Calculated properties

Ca3MgHf3ZrO12 (No. 1) by r2SCAN meta-GGA -> minimum matching area on Ge(001) within 2% lattice mismatch 64 Å², lattice mismatch strain with Ge(001) at the best simple match 1.4 %